Calculations on a dilute Mo solute in Hf2SnN MAX phase in P63/mmc with DFT-r2SCAN yield a dilute heat of solution of Mo of 0.26 eV, a solution energy of Mo referenced to its chemical potential at saturation of 0.41 eV and a Mo solute misfit volume ΔV of -3.4 Å³.